Simulation summary

[r2SCAN+U shifted to the HSE06 gap] Li5Co3O8 (P1): long-wavelength refractive index = 2.43, optical dielectric constant = 5.92, index of refraction at 589 nm = 2.67, long-wavelength birefringence = 0.286, birefringence at a wavelength of 589 nm = 0.414, threshold energy for direct absorption of 1 per micrometer = 2.53 eV
[DFT (r2SCAN)] DyHg2 (P6/mmm, no. 191): abs. cross section per particle volume (small sphere in water, 400–700 nm) = 18 μm²/μm³, abs. cross section per particle volume (small sphere in water, 700–1350 nm) = 6.0 μm²/μm³
[DFT (r2SCAN)] Mo4Mn (I4/m, no. 87): N(E_F) = 0.72 per eV per atom
[DFT (r2SCAN)] Mg2TiNbO5N (P1, no. 1): G-modulus = 83 GPa, Young's modulus = 214 GPa
[DFT (r2SCAN)] Ca2Au7Ga (P-4m2): modulus of the gallium nuclear quadrupole coupling e²Qq/h = 6.73 MHz, highest pure quadrupole resonance frequency of gallium = 3.37 MHz
[r2SCAN+rVV10] TaC(100) [Fm-3m]/TiSi2(010) [Cmcm]: separation work = 2.59 J m⁻², d_min (film–substrate) = 1.94 Å, Φ(TaC) − Φ(TiSi2) = -0.196 eV
[DFT (r2SCAN)] Li7AsN4 (P42/nmc): As-site V_zz = 0.57 ×10²¹ V/m², electric field gradient asymmetry η at the arsenic nucleus = 0.00, modulus of the arsenic nuclear quadrupole coupling e²Qq/h = 4.28 MHz, highest pure quadrupole resonance frequency of arsenic = 2.14 MHz, N-site V_zz = 6.17 ×10²¹ V/m², electric field gradient asymmetry η at the nitrogen nucleus = 0.28
[DFT (r2SCAN)] CoNi2Cu (Pmmm, no. 47): magnetic moment on the cobalt atom = 2.06 Bohr magnetons, magnetic moment on the nickel atom = 0.69 Bohr magnetons
[DFT (r2SCAN)] TiCrAl6 (P4/mmm, no. 123): calculated band gap = 0.00 eV
[DFT-PBEsol] Lu2In3Ga3N8 (P3m1): incompressibility = 145 GPa
[hybrid DFT (HSE06)] chalcopyrite copper aluminum ditelluride: calculated min. direct gap = 2.22 eV, crystal density = 5.19 g/cm^3, energy above the lowest-energy combination of other phases = -71 meV per atom [experiment: band gap 2.06 eV (chalcopyrite, 300 K), density 5.5 g/cm³ (chalcopyrite)]
[DFT-PBEsol] Ti2TaC3 (Pnma, no. 62): incompressibility = 295 GPa